DFT results

With r2SCAN+U+rVV10, we obtain for Cl6CrTiTl (space group No. 15) a Curie temperature of 14 K, a mean field temperature of 35 K, a Curie Weiss temperature of 19 K and a magnon bandwidth of 21 meV.
With r²SCAN, we obtain for BiHfPTi (space group No. 164) a plasma frequency of 2.26 eV, a rms Fermi velocity of 3.70 ×10⁵ m/s, a resistivity times mean free path of 39.2 ×10⁻¹⁶ Ω m², a lowest plasma frequency of 2.08 eV, a highest plasma frequency of 2.35 eV and a resistivity times mean free path along best axis of 36.1 ×10⁻¹⁶ Ω m².
With r²SCAN, we obtain for Al2InPt8 (space group No. 12) a plasma frequency of 3.83 eV, a rms Fermi velocity of 3.85 ×10⁵ m/s, a resistivity times mean free path of 14.5 ×10⁻¹⁶ Ω m², a lowest plasma frequency of 3.44 eV, a highest plasma frequency of 4.36 eV and a resistivity times mean free path along best axis of 11.7 ×10⁻¹⁶ Ω m².
With r2SCAN with spin–orbit coupling, we obtain for MgSe3Th (space group No. 63) a valence spin splitting of 0.00 meV, a valence spin splitting coefficient α of 0.00 eV Å, a conduction spin splitting of 0.00 meV and a conduction spin splitting coefficient α of 0.00 eV Å.
Calculations on Ge4IrRu (space group No. 123) with BLYP yield a density of states within about 0.2 eV of the Fermi level of 0.698 states/eV per atom.
Calculations on Ba9In4H (space group I4/m) with r²SCAN yield a shear modulus of 8.6 GPa, a Young's modulus of 22.5 GPa, a Poisson ratio of 0.30, a density of 4.78 g/cm³, a hydrostatic bulk modulus of 19.0 GPa and a universal anisotropy index of 0.42.
Calculations on In4Sr3Zn2 (space group No. 12) with r²SCAN yield a permittivity at 633 nm (ε1) of -4.2 and a permittivity at 633 nm (ε2) of 19.
With r2SCAN+rVV10, we obtain for Bi4Ca3Zn2 (space group No. 12) a mean interband ε2 from 800 to 2500 nm of 6.6.
Calculations on Al3LaSi (space group No. 107) with r²SCAN yield a volume of 20 Å³ per atom.
With r²SCAN, we obtain for CuGa2Li2 (space group No. 166) a density of 5.33 g/cm³, an energy above competing phases of 36 meV/atom, a cohesive energy of 2.82 eV/atom and a states at Fermi level of 0.18 per eV per atom.
With r²SCAN, we obtain for C2SiTi3 (space group No. 194) (at 600 K) (remark: metallic, and in good metals electrons carry most of the heat; by r2SCAN, their part is 39 W/(m K) at 300 K; the lattice part leaves out scattering by electrons, so may be too high) a lattice thermal conductivity (a) of 9.8 W/(m K), a lattice thermal conductivity (b) of 9.8 W/(m K) and a lattice thermal conductivity (c) of 7.2 W/(m K).
Calculations on CdO8ThV2 (space group No. 119) with r²SCAN yield a distance to the next valence band of 0.07 eV.